Simulation summary

compound, space group, theory, result
Cu2HgSnSTe3, Cm, PBEsol, unit cell volume 433.5 Å³; number of atoms in the cell 16; volume per atom 27.10 Å³
Sn8Pd9NiHf7Sc, R3m, r2SCAN, volume of the conventional unit cell (hexagonal axes) 1556 Å³; number of atoms in the cell 78; volume per atom 19.95 Å³